## La$_4$BiTe$_3$ (I4/mmm, #139)
r2SCAN+rVV10 results
unscreened Drude plasma energy: 4.21 eV
minimum principal-axis bare plasma energy ħω_p,min: 3.87 eV
energy of the lowest plasmon mode: 10.53 eV
total solar absorptance of an opaque surface: 59 %
luminous transmittance T$_{lum}$ for a 10 nm thin film: 61 %
bandwidth of hyperbolic dispersion: 0.00 eV

## RbCuFe(PO$_4$)$_2$ (P2$_1$/c, #14)
r2SCAN+U results
Néel point: 33 K
magnetic ordering temperature in the mean-field approximation: 71 K
paramagnetic Curie temperature θ$_p$: -92 K
energy width of the spin-wave spectrum: 28 meV
highest magnon speed: 4.2 km s⁻¹
minimum magnon velocity v$_{min}$: 1.3 km s⁻¹

## SrSnSe2 (Pmc21)
hybrid DFT (HSE06) results
calculated E$_g$ (direct): 0.78 eV
calculated band gap including spin-orbit coupling: 0.66 eV
calculated SOC-corrected minimum direct gap: 0.75 eV

## C$_5$H$_{10}$ErNO$_8$ (P2$_1$, #4)
r2SCAN+rVV10 results
second-order elastic constant C$_{46}$: 0.8 GPa